First-principles data

## rhombohedral LiFeHfTiO6 (#146)
DFT-HSE06 results
remark: another spin order may be lower
total magnetic moment: 5.0 μB per formula unit

## monoclinic ZrTi5N5 (#8)
DFT-r2SCAN results
total magnetic moment: 0.00 μB/formula unit